Computed values

## HfZnO3 (11-20) (R-3c)
the study of adsorption in HSE06+D4 (starting from r2SCAN's structures) results
adsorption energy ΔE_F calculated with HSE06+D4: 0.67 eV